Simulation summary

When Al2AsSbO8 in Cmmm, #65 is calculated with DFT (LDA), the unit cell volume is 225.2 Å³, the number of atoms in the cell is 24 and the volume per atom is 9.381 Å³.

We ran hybrid DFT (HSE06) on ZnGa3N4 in P-43m and found that its unit cell volume (Z = 1) is 92.29 Å³.

When Ti2Sb2TeSe in Imm2, #44 is calculated with PET-MAD-S 1.6 (machine-learned potential), the unit cell volume is 269.8 Å³, the number of formula units Z is 2 and the volume per atom is 22.48 Å³.

We ran DFT (PBEsol) on MgAg2 in Fd-3m and found that its unit cell volume (24 atoms) is 450.7 Å³.

When KLiTaNbO6 in R3 is calculated with DFT (PBEsol), the unit cell volume (hexagonal axes, 30 atoms) is 368.2 Å³ and the volume per atom is 12.27 Å³.

We ran SOGGA on Fe2C in I4/mcm and found that its unit cell volume is 100.0 Å³, its number of formula units Z is 4 and its volume per atom is 8.336 Å³.

We ran MACE-MPA-0 (machine-learned potential) on CsYRuH6 in F-43m, #216 and found that its unit cell volume is 446.2 Å³ and its number of formula units Z is 4.

We ran HSE06+D3(BJ) on Hf2ZrTiS4Se4 in P1, #1 and found that its unit cell volume is 257.5 Å³, its number of formula units Z is 1 and its volume per atom is 21.46 Å³.

When Hf3ZrN4 in Pm-3m, #221 is calculated with DFT (PBEsol), the unit cell volume (8 atoms) is 91.99 Å³ and the volume per atom is 11.50 Å³.

When CuAlSi2O6 in R32, #155 is calculated with DFT (r2SCAN), the unit cell volume (hexagonal axes, 30 atoms) is 247.4 Å³ and the volume per atom is 8.248 Å³.

We ran DFT (PBE) on CsCl-type NiAl and found that its unit cell volume (Z = 1) is 24.20 Å³.

We ran DFT (PBEsol) on Nb2Ni3Al in P63/mmc, #194 and found that its unit cell volume is 157.3 Å³, its number of formula units Z is 2 and its volume per atom is 13.11 Å³.

We ran DFT (PBEsol) on SnPb2SiO8 in C2/m, #12 and found that its unit cell volume is 285.9 Å³ and its number of formula units Z is 2.

We ran PET-OMat-S (machine-learned potential) on MoAl5 in P6322, #182 and found that its unit cell volume (Z = 2) is 184.5 Å³.

When IrOsSbTeSeS in P21, #4 is calculated with r²SCAN+rVV10, the unit cell volume is 230.0 Å³ and the number of formula units Z is 2.

When D019 YAl3 in P63/mmc is calculated with mBEEF, the unit cell volume is 156.1 Å³ and the number of formula units Z is 2.